DFT results

Within r2SCAN+rVV10 and r2SCAN, MgGaAlTeSe3 (space group No. 1) is found to have a frequency of the strongest IR mode of 280 cm⁻¹, an absolute infrared intensity of the most intense band of 322 km/mol, a total IR intensity of 1961 km/mol and a max. polar LO freq. of 381 cm⁻¹.

Within r2SCAN with HSE06 band edges, a Be_In center in ZnInGaO4 (space group No. 160) (remark: further charges may be stable) is found to have a no. of unpaired e⁻ (charge +3) of 0.00, a no. of unpaired e⁻ (charge +2) of 1, a no. of unpaired e⁻ (charge 0) of 1 and a no. of unpaired e⁻ (charge -1) of 0.00.

Within r2SCAN with HSE06 band edges, Pd5In3 on top of InAlAs2(001) (remark: this method failed its lab check) is found to have a φ_Bn of 0.69 eV and a φ_Bp of 0.67 eV.

Within r2SCAN, RhCu5Au2 (space group No. 139) is found to have a K_0 of 171 GPa.

La3Ga5TaO14 (space group No. 150) was studied in r2SCAN, where its modulus of the tantalum nuclear quadrupole coupling e²Qq/h equals 2722 MHz and its frequency of the uppermost Ta NQR line equals 583 MHz.

A N_O center in BaSc2Si3O10 (space group No. 11) (site 4f at 0.46 0.14 0.17) was studied in r2SCAN with HSE06 band edges (remark: further charges may be stable), where its zero-phonon transition energy for electron capture by the q = 0 defect equals 4.34 eV, its Franck–Condon shift for electron capture at charge 0 equals 1.33 eV, its average phonon energy for electron capture in charge state 0 equals 84 meV, its Huang–Rhys factor S (lower bound, electron capture, q = 0) equals 15.8 and its photoluminescence peak energy for radiative recombination of a conduction-band electron with the defect in charge state 0 equals 3.01 eV.

alpha-Hf was studied in LDA (remark: without LO-TO splitting), where its top zone-centre optical mode equals 111 cm⁻¹.

Within r2SCAN with HSE06 band edges, Li on Mg's site in MgZn3Se4 (space group P-43m) (in the growth that favours it most) (remark: further charges may be stable) is found to have an energy of formation for net charge +1 with the electron chemical potential at the VBM of 0.99 eV, an energy of formation for net charge 0 with the electron chemical potential at the VBM of 0.94 eV and an energy of formation for net charge -1 with the electron chemical potential at the VBM of 1.37 eV.

Within PBEsol, Hf2NbV5S12 (space group P1) (+2.4% biaxial strain in the (001) plane) is found to have a softest optical mode frequency at q = 0 (negative if unstable) of 62.38 cm⁻¹.

Within r2SCAN, Hf3As2(100) surface (space group No. 62) is found to have a surface energy per unit area of 1.60 J/m^2.

Sb2AsSe2 (space group No. 12) was studied in r2SCAN+rVV10, where its elastic constant C11 equals 60.1 GPa, its elastic constant C12 equals 14.1 GPa, its elastic constant C13 equals 6.1 GPa, its elastic constant C22 equals 90.7 GPa, its elastic constant C23 equals 34.6 GPa and its elastic constant C33 equals 50.9 GPa.

Cu7Ag (space group No. 225) was studied in EAM (force field), where its softest optical mode frequency at q = 0 (negative if unstable) equals 56.39 cm⁻¹.

Within r2SCAN+rVV10, a substitutionally disordered alloy of Cd0.75Fe0.25Se (space group No. 186) is found to have an average sphere-integrated spin moment magnitude per Fe atom of 3.34 Bohr magnetons.

CuFeCl4 (space group No. 112) was studied in HSE06, where its calculated band gap E_g equals 1.96 eV.

SrAu5Ge2 (space group No. 71) was studied in r2SCAN, where its shortest Au–Ge bond length equals 2.49 Å and its shortest Sr–Ge bond length equals 3.41 Å.

ZnGaON (space group No. 29) (at 300 K) was studied in r2SCAN, where its κ_L,a equals 43 W/(m K), its lattice thermal conductivity κ_l in the b direction equals 35 W/(m K) and its c-axis lattice thermal conductivity equals 47 W/(m K).

Holes in the valence band of Ba2GeO4 (space group No. 14) was studied in r2SCAN with spin–orbit coupling, where its thermoelectric power at 900 K and a carrier density of 1e+18 cm⁻³ equals 826 μV/K, its thermoelectric power at 900 K and a carrier density of 1e+19 cm⁻³ equals 628 μV/K, its thermoelectric power at 900 K and a carrier density of 1e+20 cm⁻³ equals 430 μV/K and its thermoelectric power at 900 K and a carrier density of 1e+21 cm⁻³ equals 237 μV/K.

BaIrB (space group No. 64) was studied in r2SCAN, where its CIELAB lightness L* equals 72, its a* coordinate in CIELAB color space equals -1, its CIELAB b* (+ yellow, − blue) equals 0.00 and its chroma C* equals 1.

Within r2SCAN, Y3Ag4SnS8 (space group No. 166) is found to have a calculated band gap E_g of 0.00 eV.

Within r2SCAN, TiNbRhAu (space group No. 99) is found to have a free-carrier plasma frequency of 5.25 eV, a square root of the mean-square Fermi velocity of 4.06 ×10⁵ m/s, a resistivity–mean free path product (ρλ) of 7.91 ×10⁻¹⁶ Ω m², a smallest principal plasma frequency of 4.48 eV, a maximum plasma frequency of 5.60 eV and a best-axis ρλ of 6.92 ×10⁻¹⁶ Ω m².

PdGa5 on AlGaN2(10-10) was studied in r2SCAN, where its interfacial energy per unit area (γ_int) equals 1.09 J/m^2.

Sr2MoO4 (space group No. 71) was studied in r2SCAN, where its avg. spin mag. moment per Mo (own + induced) equals 1.67 Bohr magnetons.

the Pm-3m ZrRu(110)/I4mm Pb2ZrTiO6(100) [perovskite (110)] interface was studied in r2SCAN+rVV10, where its shortest film–substrate distance equals 2.06 Å.

GaAl2P3(110) surface (space group No. 20) (10.4 Å film) was studied in LDA, where its surface ionization energy equals 5.71 eV.

YPdZnGe2 (space group No. 119) was studied in r2SCAN, where its free-carrier plasma frequency equals 4.36 eV, its square root of the mean-square Fermi velocity equals 8.21 ×10⁵ m/s, its resistivity–mean free path product (ρλ) equals 21.7 ×10⁻¹⁶ Ω m², its smallest principal plasma frequency equals 3.87 eV, its maximum plasma frequency equals 4.58 eV and its best-axis ρλ equals 20.7 ×10⁻¹⁶ Ω m².

Within PBEsol, Hf2CSb (space group No. 194) is found to have an intrinsic resistivity at 300 K of 18.9 μΩ cm.

Within r2SCAN+rVV10, the Fm-3m Al(111)/P2/c InTaO4(110) interface (remark: this method failed a lab check: work of separation) is found to have an interface separation energy of 1.42 J/m^2.

Within HSE06 with spin–orbit coupling, electrons in ottemannite Sn2S3 (space group Pnma) is found to have a maximum S²σ/τ at 300 K of 23 ×10¹⁰ W/(m K² s), a maximum S²σ/τ at 600 K of 45 ×10¹⁰ W/(m K² s) and a maximum S²σ/τ at 900 K of 58 ×10¹⁰ W/(m K² s).

A nanosheet of WMoO6 (-0.8% biaxial strain in its plane) was studied in HSE12s (remark: doubtful), where its ionization energy equals 9.56 eV.

Within r2SCAN+U, MgFe2F6 (space group No. 58) (remark: has imaginary modes; without LO-TO splitting) is found to have a top zone-centre optical mode of 519 cm⁻¹.

(N2H6)(HPO3F)2 (space group No. 15) was studied in r2SCAN+rVV10, where its B/G equals 3.08, its compressional wave velocity equals 4.74 km/s, its S-wave velocity V_S equals 2.26 km/s, its Debye velocity equals 2.54 km/s, its Debye temperature equals 357 K and its minimum lattice thermal conductivity equals 1.1 W/(m K).

Within PBEsol, IrRh2 (space group I4/mmm) is found to have a phonon-induced electrical resistivity parallel to the basal plane at 300 K of 4.834 μΩ cm, a c-axis electron-phonon resistivity at 300 K of 5.854 μΩ cm, an electron-phonon coupling strength λ of 0.372 and an electronic mean free path ℓ at 300 K of 8.344 nm.